LiTl8YCu6F24 (space group Pm-3, #200) | r2SCAN | magnetic moment 6.0 μB per formula unit
UAu2 (space group P6/mmm, #191) | LDA (remark: not the ground state) | magnetic moment 2.02 μB per formula unit
Re17OsGeAs41 (space group Cm) | r2SCAN+rVV10 | magnetic moment 0.00 μB per formula unit
3C-silicon carbide (space group F-43m, #216) | HSE06 | magnetic moment 0.00 μB per formula unit
NaMn3O2F6 (space group P21/c) | r2SCAN (remark: another spin order may be lower) | magnetic moment 12.0 μB per formula unit
NiFeNbO4F2 (space group Pm, #6) | r2SCAN+U | magnetic moment 0.00 μB per formula unit
Ni6FeO7 (space group P63/mmc) | r2SCAN+U | magnetic moment 0.00 μB per formula unit
SrSeS (space group Ima2) | r2SCAN+rVV10 | magnetic moment 0.00 μB per formula unit
TlBa2Br5 (space group I4/mcm, #140) | r2SCAN+rVV10 | magnetic moment 0.00 μB per formula unit
Mn5NiCu4 (space group P3m1, #156) | PBEsol (remark: not the ground state; doubtful: the run may have ended in a false, metastable or unconverged electronic or spin state) | magnetic moment 3.26 μB per formula unit
Zr2MnOs3 (space group R-3m) | r2SCAN | magnetic moment 2.31 μB per formula unit
Y2ZnAl3 (space group Fmmm, #69) | r2SCAN | magnetic moment 0.00 μB per formula unit